Simulation summary

crystal  system  theory  remark  S (900 K, doping 1e+18 cm⁻³) [uV/K]  S (900 K, doping 1e+19 cm⁻³) [uV/K]  S (900 K, doping 1e+20 cm⁻³) [uV/K]  S (900 K, doping 1e+21 cm⁻³) [uV/K]
cubic dirubidium telluride  hole carriers  HSE06+SOC  The holes are so heavy that they may hop rather than move in bands, which the calculation assumes  808  609  411  210